r2SCAN+rVV10 shifted to the HSE06 gap gives FrLuPo₂ (R-3m, no. 166) a refractive index at 589 nm (across c) of 3.23 and a refractive index at 589 nm (along c) of 3.18.
r2SCAN+U shifted to the HSE06 gap gives KMnMo₂O₈ (P-1, no. 2) a refractive index at 589 nm (at 44° from c) of 1.92, a refractive index at 589 nm (at 35° from a) of 1.96 and a refractive index at 589 nm (at 50° from b) of 1.99.
r2SCAN+rVV10 shifted to the HSE06 gap predicts that Ba₆Bi₄O (P4/mnc, no. 128) has a refractive index at 589 nm (across c) of 3.07 and a refractive index at 589 nm (along c) of 3.50.
r2SCAN+rVV10 shifted to the HSE06 gap gives C₁₆H₂₈N₂O₁₀PtS₄ (P-1, no. 2) a refractive index at 589 nm (at 31° from c) of 1.68, a refractive index at 589 nm (at 52° from b) of 1.84 and a refractive index at 589 nm (at 27° from a) of 2.64.
r2SCAN+rVV10 shifted to the HSE06 gap gives Li₂SnCl₆ (P-31m, no. 162) a refractive index at 589 nm (across c) of 1.84 and a refractive index at 589 nm (along c) of 1.80.
r2SCAN+rVV10 shifted to the HSE06 gap predicts that C₇H₅Cl₂N₃ (P-1, no. 2) has a refractive index at 589 nm (at 27° from a) of 1.64, a refractive index at 589 nm (at 45° from c) of 1.92 and a refractive index at 589 nm (another way at 45° from c) of 1.98.
r2SCAN shifted to the HSE06 gap gives Ba₂(CN₂)F₂ (P-3m1, no. 164) a refractive index at 589 nm (across c) of 1.59 and a refractive index at 589 nm (along c) of 1.88.
r2SCAN+U shifted to the HSE06 gap gives infinite-layer SrFeO2 (P4/mmm) a refractive index at 589 nm (across c) of 2.20 and a refractive index at 589 nm (along c) of 2.79.
r2SCAN+rVV10 shifted to the HSE06 gap gives C₉H₁₈S₂Te (P2₁, no. 4) a refractive index at 589 nm (along b) of 1.81, a refractive index at 589 nm (at 19° from a) of 1.85 and a refractive index at 589 nm (at 14° from c) of 1.88.
r2SCAN shifted to the HSE06 gap predicts that Ag₂Zn₃F₈ (C2/m, no. 12) has a refractive index at 589 nm (at 25° from c) of 1.57, a refractive index at 589 nm (at 23° from a) of 1.58 and a refractive index at 589 nm (along b) of 1.60.
r2SCAN shifted to the HSE06 gap gives LiCuSnO₄ (C2/m, no. 12) a refractive index at 589 nm (nearly perpendicular to the bc plane) of 2.26, a refractive index at 589 nm (along b) of 2.39 and a refractive index at 589 nm (at 5° from c) of 2.62.
r2SCAN+rVV10 shifted to the HSE06 gap predicts that C20H16N2O8 (P-1) has a refractive index at 589 nm (at 49° from c) of 1.66, a refractive index at 589 nm (at 47° from a) of 1.98 and a refractive index at 589 nm (at 32° from b) of 2.25.